First-principles data

When Cd₅S₄Se (Imm2) is calculated with GGA-PBE, the volume of the conventional unit cell (20 atoms) is 538.3 Å³.
When Cs₃Mn₂O₂F₇ (C2/c) is calculated with PBE+U, the unit cell volume (56 atoms) is 1096 Å³.
We ran WC on Cu2HfSSe2 (C2/m) and found that its unit cell volume is 470.5 Å³ and its number of atoms in the cell is 24.
When Cu₃Ir₄Ge₂ (copper iridium germanide) (P-3m1) is calculated with r²SCAN, the unit cell volume is 119.3 Å³ and the number of formula units Z is 1.
When D022 VAl₃ (I4/mmm) is calculated with r²SCAN, the unit-cell volume (Z = 2) is 115.3 Å³.
When Ca₂Ta₂O₇ (calcium tantalum oxide) (Fd-3m) is calculated with MS0, the unit cell volume is 1144 Å³ and the number of atoms in the cell is 88.
When Mo₇Ge (molybdenum germanide) (Pm-3) is calculated with OFR2, the volume of the conventional unit cell is 122.8 Å³, the number of formula units Z is 1 and the volume per atom is 15.35 Å³.
We ran r²SCAN+SOC on CaRh₂B₂ (calcium rhodium boride) (Fddd) and found that its unit-cell volume (Z = 8) is 574.5 Å³.
We ran GGA-PBEsol on the Ta-Co-Ir compound TaCoIr (Pmm2) and found that its unit cell volume (12 atoms) is 165.6 Å³ and its volume per atom is 13.80 Å³.
We ran r²SCAN on the Ca-Ni-Au compound Ca₃NiAu (C2/m) and found that its volume of the unit cell (20 atoms) is 528.0 Å³ and its volume per atom is 26.40 Å³.
We ran PET-OMat-S+D3(BJ) (machine-learned potential) on K₃BiS₄ (potassium bismuth sulfide) (Cmc2₁) and found that its conventional cell volume (32 atoms) is 910.4 Å³ and its volume per atom is 28.45 Å³.
We ran revTPSS on the Mg-Y-Ir-In compound MgYIr₂In₂ (P-3m1) and found that its unit cell volume (Z = 1) is 115.5 Å³ and its volume per atom is 19.24 Å³.
When Ru4C2SSe (P-6m2) is calculated with HSE, the unit-cell volume is 100.3 Å³ and the number of formula units Z is 1.
When the Mg-Tl-Al compound Mg₂TlAl (F-43m) is calculated with rSCAN, the unit-cell volume is 358.2 Å³, the number of formula units Z is 4 and the volume per atom is 22.39 Å³.
When Sr2Ir2CuSi3 (Amm2) is calculated with r²SCAN, the unit cell volume (Z = 2) is 302.6 Å³.
We ran r²SCAN on SrZnSnS₄ (strontium zinc tin sulfide) (I-4) and found that its conventional cell volume is 359.1 Å³ and its number of atoms in the cell is 14.
When In₇AlN₈ (indium aluminum nitride) (Pm) is calculated with GGA-PBE, the cell volume V is 245.4 Å³ and the number of atoms in the cell is 16.
When cubic Zr₃N₄ is calculated with r²SCAN, the volume of the conventional unit cell is 311.1 Å³ and the number of formula units Z is 4.
We ran SevenNet-l3i5 (machine-learned potential) on LaScTa₂O₈ (lanthanum scandium tantalum oxide) (Cm) and found that its cell volume (24 atoms) is 333.9 Å³ and its volume per atom is 13.91 Å³.
We ran GGA-PBEsol on Pb₂HgSn₂Te₅ (lead mercury tin telluride) (P4mm) and found that its cell volume V (Z = 1) is 302.5 Å³.
When Mg3Be8Al6Ge2N16 (P-3m1) is calculated with r²SCAN, the conventional cell volume (Z = 1) is 320.2 Å³.
When Bi2Si3O9 (P63/m) is calculated with PBE+D3(BJ), the unit cell volume is 388.1 Å³ and the number of atoms in the cell is 28.
When Na₂Sr₄(O₂)₅ (P2₁/c) is calculated with r²SCAN, the volume of the conventional unit cell (Z = 2) is 454.7 Å³ and the volume per atom is 14.21 Å³.
We ran GGA-PBEsol on ZnSiP2 (Cm) and found that its cell volume is 300.1 Å³ and its number of formula units Z is 4.
When Lu₅IrSb₂ (lutetium iridium antimonide) (I4/mcm) is calculated with r²SCAN, the volume of the conventional unit cell (Z = 4) is 804.5 Å³ and the volume per atom is 25.14 Å³.
When Ti₂NiSi₂ (titanium nickel silicide) (C2/m) is calculated with r²SCAN, the unit cell volume (20 atoms) is 276.4 Å³.
We ran PET-OMat-S (machine-learned potential) on Mn₂RuAuSb₂ (manganese ruthenium gold antimonide) (P-4m2) and found that its cell volume V is 121.4 Å³ and its number of atoms in the cell is 6.
We ran vdW-DF-cx on Hf₅ZrN₆ (hafnium zirconium nitride) (P2/m) and found that its unit cell volume (Z = 1) is 139.3 Å³ and its volume per atom is 11.61 Å³.
When Ta3W2 (R-3m) is calculated with GGA-PBEsol, the unit cell volume (hexagonal axes) is 251.3 Å³ and the number of formula units Z is 3.
We ran r²SCAN on LaY2Sn (P4/mmm) and found that its volume of the conventional unit cell is 119.4 Å³ and its number of atoms in the cell is 4.
We ran WC on the Ta-Nb-Al compound TaNbAl₆ (Cmmm) and found that its cell volume is 251.0 Å³ and its number of formula units Z is 2.
When Ba₂AlSi (barium aluminum silicide) (Amm2) is calculated with GGA-PBEsol, the volume of the conventional unit cell is 262.9 Å³ and the number of formula units Z is 2.